First-principles data

At the r²SCAN level, Ba3TiV2O9 [P-3m1] shows a largest spin moment on one atom of 2.010 μB. According to r²SCAN, of the electrons alone, at long wavelengths, PbBrCl (lead bromide chloride) [No. 129] has a birefringence of 0.016 and a refractive index of 2.338. At the r²SCAN level, PdNa32O15 [No. 123] shows a net magnetic moment of 0.00 μB per atom. According to the RPA on formation and cohesion (on PBE's orbitals), TiCoRuGa [F-43m] has a cohesive energy by the RPA of 5.07 eV per atom and a formation energy by the RPA of -0.62 eV per atom.